Simulation summary

YPdSi2 [Pnma]; r2SCAN; interband ε2 (0.5 eV): 25; interband ε2 (0.75 eV): 27; interband ε2 (1 eV): 22; interband ε2 (1.25 eV): 23; interband ε2 (1.5 eV): 23; interband ε2 (2 eV): 21
Sc2SnTe [I41/amd]; r2SCAN+rVV10; interband ε2 (3 eV): 13; interband ε2 (5 eV): 6.9
Ra2ScReO6 [Fm-3m]; r2SCAN; interband ε2 (3 eV): 0.95; interband ε2 (5 eV): 2.5
Ca2PdAg [P4/mmm]; r2SCAN; interband ε2 (0.5 eV): 18; interband ε2 (0.75 eV): 19; interband ε2 (1 eV): 39; interband ε2 (1.25 eV): 29; interband ε2 (1.5 eV): 18; interband ε2 (2 eV): 6.5
BaMg3Ag2 [P6/mmm]; r2SCAN; interband ε2 (3 eV): 4.6; interband ε2 (5 eV): 2.5
HfTi3Al3 [P63/m]; r2SCAN; interband ε2 (3 eV): 18; interband ε2 (5 eV): 6.9
BaAuAl2Sn [I4mm]; r2SCAN; interband ε2 (3 eV): 16; interband ε2 (5 eV): 5.8
Mg2Cu [Fddd]; r2SCAN; interband ε2 (3 eV): 4.5; interband ε2 (5 eV): 2.0
LaMg4 [Immm]; r2SCAN; interband ε2 (0.5 eV): 78; interband ε2 (0.75 eV): 64; interband ε2 (1 eV): 53; interband ε2 (1.25 eV): 37; interband ε2 (1.5 eV): 33; interband ε2 (2 eV): 17
HfZr2Pt [P4/mmm]; r2SCAN; interband ε2 (0.5 eV): 74; interband ε2 (0.75 eV): 57; interband ε2 (1 eV): 39; interband ε2 (1.25 eV): 35; interband ε2 (1.5 eV): 34; interband ε2 (2 eV): 26
CrFePt2 [I-4m2]; r2SCAN; interband ε2 (0.5 eV): 42; interband ε2 (0.75 eV): 39; interband ε2 (1 eV): 44; interband ε2 (1.25 eV): 39; interband ε2 (1.5 eV): 36; interband ε2 (2 eV): 29
Pt5CdSb [P4/mmm]; r2SCAN; interband ε2 (3 eV): 11; interband ε2 (5 eV): 5.5
Ca2GaBiP [P21/m]; r2SCAN+rVV10; interband ε2 (0.5 eV): 3.2; interband ε2 (0.75 eV): 2.9; interband ε2 (1 eV): 4.4; interband ε2 (1.25 eV): 6.2; interband ε2 (1.5 eV): 9.3; interband ε2 (2 eV): 10
ScPdAg2 [Pmmn]; r2SCAN; interband ε2 (3 eV): 13; interband ε2 (5 eV): 7.1
Y6SnSi2Te3 [C2/m]; r2SCAN+rVV10; interband ε2 (0.5 eV): 11; interband ε2 (0.75 eV): 12; interband ε2 (1 eV): 14; interband ε2 (1.25 eV): 15; interband ε2 (1.5 eV): 14; interband ε2 (2 eV): 10
MgAgInSn [Cm]; r2SCAN; interband ε2 (0.5 eV): 49; interband ε2 (0.75 eV): 68; interband ε2 (1 eV): 41; interband ε2 (1.25 eV): 31; interband ε2 (1.5 eV): 33; interband ε2 (2 eV): 33